Calculated properties

r2SCAN meta-GGA predicts that V6Ru5Pt (space group Cmmm) has a states at the Fermi level of 0.96 per eV per atom.
r2SCAN meta-GGA predicts that TiFe3 (space group Cmcm) has a states at the Fermi level of 0.62 per eV per atom.